{"compound": "Cs2PtF6", "space_group": "P-3m1", "method": "r2SCAN", "unit cell volume (9 atoms) [Å³]": 168.3}
{"compound": "hexagonal Na3Sb", "space_group": "P63/mmc", "method": "PBEsol", "unit cell volume (Z = 2) [Å³]": 231.8}
{"compound": "CaFe2GeO6", "space_group": "C2", "method": "r2SCAN+U", "unit cell volume [Å³]": 477.6, "number of formula units Z": 4, "volume per atom [Å³]": 11.94}
{"compound": "In2Li2SrP2", "space_group": "R-3m", "method": "MACE-MPA-0 (machine-learned potential)", "unit cell volume (hexagonal axes) [Å³]": 486.5, "number of formula units Z": 3}
{"compound": "Ag3AlGe2", "space_group": "Pmma", "method": "r2SCAN", "conventional cell volume [Å³]": 1359, "number of atoms in the cell": 72}
{"compound": "TiTaSi4", "space_group": "P21/m", "method": "PET-OMAD-S (machine-learned potential)", "unit cell volume (Z = 2) [Å³]": 170.9}
{"compound": "Sm2Mg7Bi2Sb5", "space_group": "P-3m1", "method": "r2SCAN", "unit-cell volume [Å³]": 447.4, "number of atoms in the cell": 16, "volume per atom [Å³]": 27.96}
{"compound": "Sc3MgZr4CrTc15", "space_group": "P3m1", "method": "r2SCAN", "unit cell volume [Å³]": 401.8, "number of atoms in the cell": 24, "volume per atom [Å³]": 16.74}
{"compound": "ZrF3", "space_group": "Pm-3m", "method": "PBE", "unit-cell volume [Å³]": 76.44, "number of atoms in the cell": 4}
{"compound": "AlSiCN", "space_group": "P3m1", "method": "LAK", "unit-cell volume (Z = 1) [Å³]": 41.79, "volume per atom [Å³]": 10.45}
{"compound": "Ca5Bi3O12", "space_group": "P-62m", "method": "r2SCAN", "unit cell volume (20 atoms) [Å³]": 276.6}
{"compound": "NaGeO(AsO4)", "space_group": "Pnma", "method": "r2SCAN", "unit cell volume [Å³]": 367.7, "number of atoms in the cell": 32}
{"compound": "TiAuZn2", "space_group": "Fm-3m", "method": "r2SCAN", "conventional cell volume (Z = 4) [Å³]": 241.9, "volume per atom [Å³]": 15.12}
{"compound": "BaPtSn", "space_group": "P2_13", "method": "r2SCAN", "cell volume V [Å³]": 365.2, "number of atoms in the cell": 12}
{"compound": "TaWO5(OH)", "space_group": "Cm", "method": "r2SCAN+rVV10", "cell volume V [Å³]": 222.1, "number of formula units Z": 2}
{"compound": "WSSe", "space_group": "P3m1", "method": "GFN1-xTB (tight binding)", "remark": "doubtful: it relaxed to a cell whose proportions differ from the given one's by over 8%", "volume of the unit cell [Å³]": 214.3, "number of atoms in the cell": 12}
{"compound": "Na2HgSe4", "space_group": "I-42d", "method": "r2SCAN", "unit cell volume [Å³]": 730.8, "number of formula units Z": 4, "volume per atom [Å³]": 26.10}
{"compound": "Ga2AlN3", "space_group": "C222_1", "method": "LDA", "volume of the conventional unit cell [Å³]": 260.7, "number of atoms in the cell": 24}
{"compound": "K6H2ClF3", "space_group": "Cm", "method": "r2SCAN", "conventional cell volume (Z = 2) [Å³]": 525.9}
{"compound": "antiperovskite Ca3SnO", "method": "PBEsol", "unit-cell volume [Å³]": 109.2, "number of atoms in the cell": 5}
{"compound": "Hf3Ru4Sb", "space_group": "R-3m", "method": "r2SCAN", "cell volume (hexagonal axes, 24 atoms) [Å³]": 402.5}
{"compound": "BSiPN4", "space_group": "R3", "method": "MS0", "unit-cell volume (hexagonal axes, Z = 3) [Å³]": 245.1}
{"compound": "MnGe3SSe3", "space_group": "Cm", "method": "PBEsol", "remark": "not the ground state", "unit cell volume (16 atoms) [Å³]": 324.3}
{"compound": "D019 MoRh3", "space_group": "P63/mmc", "method": "LDA", "cell volume V (Z = 2) [Å³]": 109.1}